Crystal	Space group	Functional	Result
Rb2Zn2H4ClF	I4/mmm	LDA	calculated VBM–CBM gap 0.00 eV
Dy3CuSnS7	P63	r2SCAN	piezoelectric stress coefficient e_33 maximized over crystal orientation 0.84 C/m2; effective d_33 along the optimum direction 17.6 pC/N; maximum shear piezoelectric coefficient d 19.2 pC/N; magnitude of the piezoelectric charge constant under hydrostatic pressure 5.8 pC/N; maximum longitudinal g coefficient 121 mV m/N; maximum thickness-mode electromechanical coupling coefficient k_t² 6.4 %